DFT results

formula & theory & volume of the unit cell (Z = 1) [Å³] \\
\hline
perovskite-type ScRh$_{3}$B & DFT (r2SCAN) & 68.55 \\